MACE-MPA-0 (machine-learned potential) run on CaPbZr2O6 [Amm2] finished: unit cell volume (20 atoms) = 293.2 Å³
r²SCAN+D3(BJ) run on WSTe [P-6m2] finished: unit cell volume (Z = 2) = 128.2 Å³, volume per atom = 21.37 Å³
r²SCAN+rVV10 run on In4As2Se3 [P21] finished: unit cell volume (Z = 2) = 515.9 Å³
DFT-r2SCAN run on Pb6SSe5 [C2/m] finished: unit cell volume (Z = 2) = 695.9 Å³, volume per atom = 28.99 Å³